First-principles data

DFT (r2SCAN) gives TlBF4 (Pnma) a r.m.s. amplitude of vibration of thallium parallel to the a axis at 298 K of 0.170 Å, a b-axis RMS displacement of Tl at 298 K of 0.205 Å, a r.m.s. amplitude of thermal vibration of Tl along the c-axis at T = 298 K of 0.185 Å, a r.m.s. amplitude of vibration of boron parallel to the a axis at 298 K of 0.179 Å, a b-axis RMS displacement of B at 298 K of 0.186 Å and a r.m.s. amplitude of thermal vibration of B along the c-axis at T = 298 K of 0.176 Å.